CaMnF5 [C2/c], (11-2) facet, F termination above F and F
functional: r2SCAN+U
outward shift δz of outer F atoms with respect to mid-slab: -0.04 Å

Ti6Sn2N [P-3m1], (10-11) facet, 2 Ti termination above TiSn
functional: r²SCAN
outward shift δz of outer Ti atoms with respect to mid-slab: -0.19 Å

ordered GeTe0.5S0.5 [P2_1/m], (10-1) facet, Te termination above Ge
functional: r²SCAN
outward shift δz of outer Te atoms with respect to mid-slab: -0.06 Å

CaAg2GeS4 [I-42m], (100) facet, 2 S termination above CaAg2Ge
functional: r²SCAN
outward shift δz of outer S atoms with respect to mid-slab: 0.03 Å

Ba2La(CO3)3F [P2_1/m], (013) facet, F termination above 4 O
functional: r²SCAN
outward shift δz of outer F atoms with respect to mid-slab: -0.44 Å

SrPdP [P6_3/mmc], (10-10) facet, P (out of PdP) termination above Pd (out of PdP) and 2 Sr
functional: r²SCAN
outward shift δz of outer P atoms with respect to mid-slab: -0.22 Å

1T-titanium diselenide, (0001) facet, Se termination above Ti
functional: r2SCAN+rVV10
outward shift δz of outer Se atoms with respect to mid-slab: 0.03 Å

ScGeSe [P4/nmm], (102) facet, Sc termination above Ge
functional: r²SCAN
outward shift δz of outer Sc atoms with respect to mid-slab: -0.50 Å

AgV(SO4)2 [R-3], (10-11) surface, ending in half a plane of VO2 over O
functional: r2SCAN+U
outward shift δz of outer V atoms with respect to mid-slab: -0.88 Å

CaIr2O6 [Pnma], (010) surface, ending in half a plane of CaO2 over O
functional: r²SCAN
outward shift δz of outer Ca atoms with respect to mid-slab: -0.19 Å
outward shift δz of outer O atoms with respect to mid-slab: -0.06 Å

SrIrPdGaSn [P4/nmm], (101) facet, a half layer of Sr termination above PdGa
functional: r²SCAN
outward shift δz of outer Sr atoms with respect to mid-slab: -0.19 Å

tetragonal yttrium oxyfluoride, (101) facet, OF termination above Y
functional: r²SCAN
outward shift δz of outer O atoms with respect to mid-slab: 0.00 Å
outward shift δz of outer F atoms with respect to mid-slab: -0.06 Å

NdPtGa [Pnma], (101) facet, NdPt termination above Nd
functional: r²SCAN
outward shift δz of outer Pt atoms with respect to mid-slab: -0.43 Å
outward shift δz of outer Nd atoms with respect to mid-slab: -0.12 Å

PbNiF6 [R-3], (10-11) facet, a half layer of Ni termination above F
functional: r2SCAN+U
outward shift δz of outer Ni atoms with respect to mid-slab: -1.94 Å

PdSbSe [P2_13], (100) facet, SbSe termination above 2 Pd
functional: r²SCAN
outward shift δz of outer Se atoms with respect to mid-slab: -0.03 Å
outward shift δz of outer Sb atoms with respect to mid-slab: -0.01 Å

BaAuScTe3 [P2_1/m], (10-1) facet, Ba termination above Te
functional: r2SCAN+rVV10
outward shift δz of outer Ba atoms with respect to mid-slab: -0.48 Å